First-principles data

Ga3AlN3As in P3m1, trigonal / PBE / cell volume 111.8 Å³ / number of formula units Z 1
ZnSeO3 in Pbca, orthorhombic / HSE06 / cell volume (40 atoms) 552.4 Å³
MoIr2Cu in P4/mmm, tetragonal / LDA / cell volume 53.88 Å³ / number of formula units Z 1
VSiP in P4/nmm / r²SCAN / cell volume (Z = 2) 79.26 Å³ / volume per atom 13.21 Å³
In5NP4 in R3m, rhombohedral / r²SCAN / cell volume (hexagonal axes) 708.9 Å³ / number of formula units Z 3
Na2Ti2Sb2O in I4/mmm, tetragonal / vdW-DF2 / cell volume 304.5 Å³ / number of formula units Z 2 / volume per atom 21.75 Å³
Rb5(NO2)(OH)4 in P1, triclinic / HSE06+D3 / cell volume (16 atoms) 264.3 Å³ / volume per atom 16.52 Å³
InSb2S4Cl in C2/m, monoclinic / revPBE+D3 / cell volume 741.8 Å³ / number of atoms in the cell 32
Ba5SrTe6 in C2/m, monoclinic / r2SCAN+rVV10 / cell volume (24 atoms) 1011 Å³
Ag7TaO6 in R3, rhombohedral / PBEsol / cell volume (hexagonal axes, 42 atoms) 648.4 Å³
ScReN3 in Cmcm, orthorhombic / r²SCAN / cell volume 204.4 Å³ / number of atoms in the cell 20
YMoSe3 in Pnma / r2SCAN+rVV10 / cell volume 419.2 Å³ / number of formula units Z 4 / volume per atom 20.96 Å³
CeEuO2Br2 in P4mm / r2SCAN+rVV10 / cell volume (Z = 1) 122.2 Å³
BaSrAuAg in F-43m, cubic / MS2 / cell volume 483.9 Å³ / number of formula units Z 4
ZnLa2P2Te in P-6m2 / PET-OMat-S+D3(BJ) (machine-learned potential) / cell volume 194.7 Å³ / number of formula units Z 1 / volume per atom 32.44 Å³
SrAgRu2O8 in C2/m, monoclinic / r²SCAN / cell volume 394.8 Å³ / number of atoms in the cell 24